Computed values

1. quicklime in Cmcm, #63: DFT-r2SCAN net magnetic moment 0.00 μB per formula unit
2. Ce15Cu2O32 in I4/mmm, #139: r²SCAN+U (remark: the magnetic order is undecided) magnetic moment 0.00 μB per formula unit
3. Mn4Co3Ni in P4/mmm: OFR2 net moment per formula unit 16.93 μB
4. UCoAl4 in P-62m, #189: DFT (LDA) (remark: other calculations of this phase find no net moment) magnetic moment 1.26 μB/formula unit
5. Ti3MnIr4 in P4/mmm: DFT-r2SCAN magnetic moment 5.99 μB per formula unit
6. MnSe in P-43m: DFT-r2SCAN magnetic moment 5.0 μB/formula unit
7. Sr3Bi2O3Te3 in R3m: r²SCAN+rVV10 magnetic moment 0.00 μB/formula unit
8. Bi2IrI3 in C2/m: r²SCAN+rVV10 total magnetic moment 0.00 μB per formula unit
9. NaSr2InAs2Te in C2/m, #12: r²SCAN+rVV10 total magnetic moment 0.00 μB per formula unit
10. palmierite-type Ba3Nb2O8: DFT-r2SCAN magnetic moment 0.00 μB/formula unit
11. α-potassium tetrabromozincate: DFT-r2SCAN total spin moment per formula unit 0.00 μB
12. La2CoSb4 in P-4m2, #115: DFT-r2SCAN total spin moment 0.00 μB/formula unit